When Li_Zn in Cs2CdZn5O7 in #31 is calculated with derived from HSE06, and from the study of a defect (r2SCAN+rVV10, against HSE06's band edges, with one trapped carrier's self-interaction removed), the distance of the dopant's acceptor level from the nearer band edge is 0.70 eV.